Q: What does hybrid DFT (HSE06) give for Ag2Au5Ni in I4/mmm, #139?
A: The near-Fermi-level density of states (DOS, window half-width ≈ 0.2 eV) is 0.268 states/eV per atom.

Task: estimate the r2SCAN and HSE06 result for AgTiMoO6 in P1 (remark: signs depend on the cell's orientation).
Answer: piezoelectric constant e11 -0.23 C m⁻², piezoelectric constant e12 -0.33 C m⁻², piezoelectric constant e13 -0.28 C m⁻², piezoelectric constant e14 0.05 C m⁻², piezoelectric constant e15 -0.19 C m⁻² and piezoelectric constant e16 -0.14 C m⁻²

Task: estimate the DFT (r2SCAN) result for SrRhTeO6 in P312.
Answer: CBM effective mass 8.10 m0

Task: estimate the r2SCAN+U shifted to the HSE06 gap result for Co2Bi11O20 in P1, #1.
Answer: RI at 589 nm (62° from the c axis) 2.46, refractive index n at 33° from [010] (λ = 589 nm) 2.54 and 589 nm refractive index along an indicatrix axis inclined at 19° to a 2.64